Computed values

r²SCAN run on vesignieite BaCu3V2O8(OH)2 (space group C2/m) (remark: has imaginary modes) finished: most negative vibrational frequency of the lattice = -84 cm^-1, phonon cutoff frequency = 2853 cm^-1, maximum longitudinal phonon frequency at the Gamma point = 2853 cm^-1
GAM run on PtSn2V2S10 (space group P-3m1) finished: net magnetization = 0.14 Bohr magnetons per atom
PBEsol run on K2NiBr5 (space group I4mm), neutral interstitial K (K_i), 32-atom cell, from the pure elements (remark: doubtful: a reported test of magnetic order or of stability may not show what is said of it) finished: defect formation enthalpy ΔHf = -2.46 eV
r2SCAN+rVV10 run on AsSe2 (space group C2) finished: cell volume per atom = 26.5 A^3/atom
r²SCAN run on ZrTiAu4 (space group P4/mmm) finished: interband contribution to ε2 at 3 eV = 11, interband contribution to ε2 at 5 eV = 16
r2SCAN+rVV10 run on K7BaSbTe3 (space group Immm) finished: net magnetization = 0.00 Bohr magnetons per atom
DD-RSH-CAM run on orthorhombic BaSi2 (space group Pnma), Si vacancy, site 4c at 0.41 0.25 0.59 finished: (2+/+) defect level above the top of the valence band = 0.31 eV, (2+/+) defect level below the bottom of the conduction band = 0.98 eV, (+/0) defect level above the top of the valence band = 0.58 eV, (+/0) defect level below the bottom of the conduction band = 0.71 eV
r2SCAN+rVV10 run on Sr3Au2Bi2 (space group C2/m) finished: C11 = 77.3 GPa, C12 = 26.9 GPa, C13 = 29.9 GPa, C22 = 73.1 GPa, C23 = 26.7 GPa, C33 = 67.6 GPa
r2SCAN+rVV10 run on Ba2CdSe3 (space group Pnma) finished: effective mass of holes in the c direction = 0.73 m_e, mh* (∥ a) = 1.2 m_e, hole effective mass along b = 3.1 m_e
r2SCAN with HSE06 band edges run on RbYO2 (space group R-3m), Cl-for-O substitution (ClO), in the growth that favours it most (remark: further charges may be stable) finished: formation energy at the VBM for charge state 0 = 4.22 eV
r²SCAN run on RaBa4Nb2O9 (space group I4mm) finished: net magnetization = 0.00 Bohr magnetons per atom
r²SCAN run on Gd3WB7 (space group Cmcm) finished: G-modulus = 143 GPa, Young's modulus E = 334 GPa, Poisson ratio = 0.17, calculated density = 9.04 g cm⁻³, bulk modulus −V(∂P/∂V) = 168 GPa, AU = 0.13
r²SCAN run on Y5CuZn4 (space group P4/mmm) finished: real part of the dielectric constant at a wavelength of 633 nm = 1.6, imaginary dielectric function ε2(633 nm) = 16
MACE-MPA-0 (machine-learned potential) run on BaAg2 (space group P6/mmm) finished: bulk modulus B0 = 29 GPa
r²SCAN run on BaCo8P4 (space group I4/m) finished: cell volume per atom = 13.2 A^3/atom
r²SCAN run on (111)-oriented B20 manganese monogermanide surface, terminated by a half-occupied layer of Ge, with Mn beneath finished: electron work function = 4.33 eV
r²SCAN run on Sc3AsO7 (space group C2221) finished: dominant Raman mode frequency = 784 cm^-1, percentage of the total Raman spectral area in the strongest line = 16, scattering efficiency of the most intense Raman band = 94 ×10⁻⁹ per cm per sr, Raman scattering efficiency dS/dΩ summed over all modes = 580 ×10⁻⁹ per cm per sr, mean optical dielectric constant = 4.46
HSE06 run on amorphous InGaZnO4, electrons trapped by the film itself, mean over sites (remark: this method failed its lab check; a learned potential made the glass; only 1 of 6 sites gave a value) finished: U_eff = E(q+1) + E(q−1) − 2E(q) at q = -1 = -0.19 eV
r2SCAN+rVV10 run on RbAgS (space group Cmcm) finished: shortest Ag–S distance = 2.36 Å, shortest Rb–S distance = 3.38 Å
r²SCAN run on HfNi2Pt (space group P4/mmm) finished: Hf quadrupolar asymmetry parameter ηQ = 0.00, electric field gradient Vzz at Ni = 2.74 ×10²¹ V/m², Ni quadrupolar asymmetry parameter ηQ = 0.98
r²SCAN run on full-Heusler Ru2CrAl finished: average Bader charge of Ru = -1.45 e, average Bader charge of Cr = 0.91 e, average Bader charge of Al = 2.00 e
r2SCAN+rVV10 run on amorphous lanthanum zirconium tantalum oxide (Zr/(La+Zr+Ta) = 0.3, Ta/(La+Zr+Ta) = 0.29) (remark: a learned potential made the glass; this method failed its lab check; its conductivities tend to be low) finished: κAF at 100 K = 0.398 W/m-K, κAF at 150 K = 0.539 W/m-K, κAF at 200 K = 0.641 W/m-K, κAF at 250 K = 0.713 W/m-K, κAF at 400 K = 0.824 W/m-K, κAF at 500 K = 0.858 W/m-K
rev-vdW-DF2 run on Sb2S2Te, atomically thin sheet, two layers, turned 180°, S over S finished: interlayer binding energy of the bilayer = 0.166 J m-2
r²SCAN run on UNiAl (space group P-62m) finished: electric field gradient Vzz at Al = -0.53 ×10²¹ V/m², Al quadrupolar asymmetry parameter ηQ = 0.78, unsigned quadrupole coupling constant (QCC) of Al = 1.89 MHz, highest nuclear quadrupole resonance frequency of aluminum = 0.517 MHz
HSE06 run on NaMnSi2O6 (space group C2/c) finished: theoretical largest gap near EF = 3.041 eV, theoretical occupied-unoccupied gap = 3.041 eV, max. atomic spin moment ms = 3.483 Bohr magnetons
r²SCAN run on HfTiO (space group P3m1), on the lattice of HfZrO finished: average nearest-neighbour interatomic distance = 2.318 Å, mean bond length between the Ti site and its 3 nearest neighbours = 2.302 Å
r²SCAN run on Gd3BiO7 (space group P-1) finished: bulk modulus B0 = 147 GPa
TM run on GaAl2P2Sb (space group I-4m2), at 1 GPa finished: theoretical minimum direct band gap = 1.114 eV
r²SCAN run on ScHfPt2 (space group Cmcm) finished: interband contribution to ε2 at 3 eV = 7.1, interband contribution to ε2 at 5 eV = 14
r2SCAN+rVV10 run on ScPSe2S2 (space group P-1) finished: m*_DOS,h = 2.6 m_e, effective density of states in the valence band at room temperature = 1e+20 cm^-3, E(VB) − E(VB−1) = 0.17 eV
r2SCAN+rVV10 run on Ge4SiSe6 (space group Cc) finished: n(Ge 4s) per atom summed over filled states = 1.9, occupied Ge 4s band center relative to the valence band maximum = -6.97 eV, n(Ge 4p) per atom summed over filled states = 1.9, n(Si 3p) per atom summed over filled states = 2.3, n(Se 4p) per atom summed over filled states = 4.4, occupied Se 4p band center relative to the valence band maximum = -3.14 eV
r²SCAN run on V3NiAl (space group P2_1/m) finished: ωp = 1.74 eV, r.m.s. Fermi speed = 1.77 ×10⁵ m/s, resistivity–mean free path product (ρλ) = 30.5 ×10⁻¹⁶ Ω m², ħω_p,min = 1.12 eV, max. plasma freq. = 2.13 eV, resistivity scaling figure of merit ρλ for the best axis = 21.7 ×10⁻¹⁶ Ω m²